compound & space group & method & result \\
\hline
K$_4$HgNiO$_4$ & I4$_1$/amd, #141 & r2SCAN+U & conventional cell volume 815.2 Å³; number of atoms in the cell 40 \\
Na2SrBiF8 & Pmmm & r2SCAN meta-GGA & unit cell volume 172.0 Å³; number of atoms in the cell 12 \\
CaCo$_2$O$_6$ & P-31m, #162 & DFT (PBEsol) & cell volume 99.99 Å³; number of atoms in the cell 9; volume per atom 11.11 Å³ \\
LaSbO$_2$I$_2$ & Cm, #8 & r2SCAN+rVV10 & conventional cell volume 313.3 Å³; number of atoms in the cell 12 \\